* Ge4Hf2Pd4Sc [Immm, No. 71]: r²SCAN interband ε_2 at 3 eV 16, interband ε_2 at 5 eV 9.0
* Ag3Ni2O4 [P63/mmc]: r2SCAN+U maximum spin moment within an atomic sphere 1.33 μB, energy change from the most favourable altermagnetic order to the most favourable competing order -15 meV per magnetic atom
* Ba2CrO5SSb [I4mm, No. 107]: GGA-PBEsol highest spin moment of any atom 2.489 μB
* Pb5SnTe6 (010) surface [C2/m, No. 12], 13.6 Å thick layer: WC surface IP 4.43 eV
* Ca2MgSb2 [Cmc21]: r2SCAN+rVV10 energy above the hull (EAH) 0.0 meV/atom, cohesive energy (E_coh) 3.43 eV per atom, crystal density 3.90 g/cm3, SOC-corrected formation energy -1.065 eV per atom
* GaMg2N4P [Pmn21, No. 31]: r²SCAN (remark: signs depend on the cell's orientation) second-order nonlinear coefficient d33 -1.79 pm/V, second-order nonlinear coefficient d32 1.65 pm/V, second-order nonlinear coefficient d31 0.71 pm/V
* Cu2CdSiTe4(103) (I-42m) on an AlSb(110) (F-43m) substrate, lattice match 2: r2SCAN+rVV10 interfacial work of separation 0.568 J/m^2, shortest film–substrate distance 2.52 angstrom, interface dipole barrier 0.202 eV
* CoSn2Zr6 [P-62m, No. 189]: r²SCAN density of states at the Fermi energy 0.91 per eV per atom
* cadmium germanium nitride [Pna21, No. 33], point defect Fe_Ge: r2SCAN with HSE06 band edges (remark: further charges may be stable) PL FWHM (300 K, electron capture, initial charge +2) 0.36 eV
* Lu2O6W [P2/c, No. 13]: r²SCAN net magnetization 0.00 μB per atom
* HfPdZr [I4mm, No. 107]: r²SCAN average Bader volume per Hf atom 17.8 Å^3, average Bader volume per Zr atom 17.1 Å^3, average Bader volume per Pd atom 22.9 Å^3
* GeInO6Sb [P321, No. 150]: r2SCAN+rVV10 net magnetization 0.00 μB per atom
* Cu3MgZn2 [P63/mmc, No. 194]: PET-OMat-S (machine-learned potential) elastic constant C44 29.34 GPa, ν_VRH 0.322, speed of sound (longitudinal, polycrystalline) 4.456 km/s, transverse wave speed c_T in a polycrystalline solid 2.284 km/s, θ_D from elastic constants 315.6 K
* Cs2MnNp2Se6 [C2/m, No. 12]: r2SCAN+rVV10 shifted to the HSE06 gap refractive index at 589 nm in a direction 27° from the a axis 2.29, refractive index at 589 nm approximately along c* 2.30, refractive index at 589 nm for light polarized at 27° to b 2.76
* Ce3Cs3Se8Sn [R-3m, No. 166]: r2SCAN+rVV10 μ_0M_s 0.051 T, spin polarisation at the Fermi level 88 %
* HfGeO4(001) (I41/a) on a Pr2O2Se(0001) (P-3m1) substrate: r2SCAN+rVV10 interfacial work of separation 0.74 J/m^2, shortest film–substrate distance 2.01 angstrom, interface dipole barrier 0.78 eV
* Al2HfPd3 [P-3m1, No. 164]: r²SCAN ΔH_f -0.83 eV per atom
* STa2 (100) surface [P2/c, No. 13]: r²SCAN surface energy per unit area 0.71 J/m^2
* Al4Cu3GaY2 [P-4m2, No. 115]: r²SCAN reflectance at 450 nm 50 %, reflectance at 550 nm 50 %, reflectance at 633 nm 45 %, reflectance at 650 nm 46 %
* C5H5NCl2 [P21/m]: r2SCAN+rVV10 m_e* along b 2.5 mₑ, electron effective mass in a direction tilted 2 degrees from the a axis 8.4 mₑ, electron effective mass m_e* at 2° from the (001) normal 42 mₑ
* BiSc2 [P4/nmm, No. 129]: r²SCAN net spin moment μ_S from a spin-orbit calculation 0.43 μB per formula unit
* La8As3NSe4 [R-3m]: r2SCAN+rVV10 5d-projected local density of states at the Fermi level per eV per lanthanum atom 0.57, 4f-projected local density of states at the Fermi level per eV per lanthanum atom 0.090, 4s-projected local density of states at the Fermi level per eV per arsenic atom 0.002, 4p-projected local density of states at the Fermi level per eV per arsenic atom 0.066, 2p-projected local density of states at the Fermi level per eV per nitrogen atom 0.036, 4p-projected local density of states at the Fermi level per eV per selenium atom 0.056
* Ag2Al [P21/m, No. 11]: r²SCAN 4d-projected local density of states at the Fermi level per eV per silver atom 0.044, 3p-projected local density of states at the Fermi level per eV per aluminum atom 0.34
* Au2Sr3 [R-3, No. 148]: G0W0 from r2SCAN inelastic lifetime τ of 2 eV electrons in the G0W0 approximation 3.4 fs, G₀W₀ IMFP for 2 eV electrons 0.5 nm, G₀W₀ IMFP for 5 eV electrons 0.254 nm